First-principles data

formula, space group, method, minimum vertical band gap from one-shot GW with spin-orbit coupling [eV], theoretical minimum direct gap minus fundamental gap from G0W0 with spin-orbit coupling [eV]
wurtzite GaP, P63mc, G₀W₀@r2SCAN (with r2SCAN's spin-orbit coupling added), 2.34, 0.00
tetragonal Ge2SiO6, "P42/mnm, #136", G₀W₀@r2SCAN (with r2SCAN's spin-orbit coupling added), 5.67, 0.00
triclinic Bi4O7, "P-1, #2", G₀W₀@r2SCAN (with r2SCAN's spin-orbit coupling added), 2.50, 0.15
tetragonal CdZn2BeTe4, "I-42m, #121", G₀W₀@r2SCAN (with r2SCAN's spin-orbit coupling added), 2.56, 0.00
tetragonal Y2O3, "P42/nmc, #137", G₀W₀@r2SCAN (with r2SCAN's spin-orbit coupling added), 5.12, 0.00
trigonal Sr7Mg4Cd13As16, "P3m1, #156", G₀W₀@r2SCAN (with r2SCAN's spin-orbit coupling added), 1.06, 0.00
tetragonal ordered ZnTe0.5Se0.5, "P-4m2, #115", G₀W₀@r2SCAN (with r2SCAN's spin-orbit coupling added), 2.06, 0.00
orthorhombic HfTe2O5F2, "Cmme, #67", G₀W₀@r2SCAN (with r2SCAN's spin-orbit coupling added), 5.82, 0.00
cubic Cd4OS3, "P-43m, #215", G₀W₀@r2SCAN (with r2SCAN's spin-orbit coupling added), 1.54, 0.00
orthorhombic Y2ZrO5, "Pnma, #62", G₀W₀@r2SCAN (with r2SCAN's spin-orbit coupling added), 5.21, 0.00
trigonal CaAg2Te2, "P-3m1, #164", G₀W₀@r2SCAN (with r2SCAN's spin-orbit coupling added), 1.79, 0.00
orthorhombic SiO2, "P212121, #19", G₀W₀@r2SCAN, 9.60, 0.00
tetragonal HgAl2Te4, "I-4, #82", G₀W₀@r2SCAN (with r2SCAN's spin-orbit coupling added), 2.04, 0.00